DFT results

In1 O6 V2 (C2/m), biaxially strained by +1.5% in the (001) plane
functional: PBEsol+DMFT
electronic specific heat coefficient: 20.322 mJ/(mol K²)

Sc2ZrRh3 (Cmmm)
functional: r2SCAN meta-GGA
ΔE$_{hull}$: 21 meV atom⁻¹
E$_{coh}$ per atom: 6.00 eV per atom
total DOS at the Fermi energy: 0.71 per eV per atom
γ$_{band}$: 9.96 mJ/(mol K²)
D$_{calc}$: 7.98 g cm⁻³